Calculated properties

Q: What does r²SCAN+rVV10 give for CH3N5OZn in No. 57?
A: The valence-band density-of-states effective mass is 5.2 m₀, the effective density of states in the valence band at 300 K is 3e+20 per cm³ and the E(VB) − E(VB−1) is 0.00 eV.

Task: estimate the r²SCAN+rVV10 result for F1 N1 Si1 in No. 31.
Answer: valence-band density-of-states effective mass 2.3 m₀, effective density of states in the valence band at 300 K 9e+19 per cm³ and E(VB) − E(VB−1) 2.17 eV

Q: What does r²SCAN+rVV10 give for RbTlPuSe3 in P21/m?
A: The valence-band density-of-states effective mass is 4.8 m₀, the effective density of states in the valence band at 300 K is 2.6e+20 per cm³ and the ΔE to next VB (same spin) is 0.05 eV.

Q: What does r²SCAN+rVV10 give for Ac(NO3)(OH)2 in P21?
A: The valence-band density-of-states effective mass is 9.9 m₀, the effective density of states in the valence band at 300 K is 7.8e+20 per cm³ and the E(VB) − E(VB−1) is 0.03 eV.

Task: estimate the r²SCAN+rVV10 result for Br1 Cl1 Pd1 in No. 14.
Answer: valence-band density-of-states effective mass 5.6 m₀, effective density of states in the valence band at 300 K 3.4e+20 per cm³ and E(VB) − E(VB−1) 0.00 eV

Q: What does r²SCAN+rVV10 give for Bi1 Br1 Cl4 in No. 15?
A: The valence-band density-of-states effective mass is 8.1 m₀, the effective density of states in the valence band at 300 K is 5.7e+20 per cm³ and the E(VB) − E(VB−1) is 0.12 eV.

Task: estimate the r²SCAN+rVV10 result for KHCO3 in P21/c.
Answer: valence-band density-of-states effective mass 7.6 m₀, effective density of states in the valence band at 300 K 5.2e+20 per cm³ and E(VB) − E(VB−1) 0.00 eV

Task: estimate the r²SCAN+rVV10 result for Br1 Gd1 Se1 in No. 59.
Answer: valence-band density-of-states effective mass 2.0 m₀, effective density of states in the valence band at 300 K 7.1e+19 per cm³ and ΔE to next VB (same spin) 0.00 eV